DFT results

DFT-r2SCAN predicts that a neutral silicon vacancy defect in orthorhombic yttrium nickel silicide (YNi2Si) [Pnma, #62] (Si-rich) has a formation energy without structural relaxation of 3.78 eV.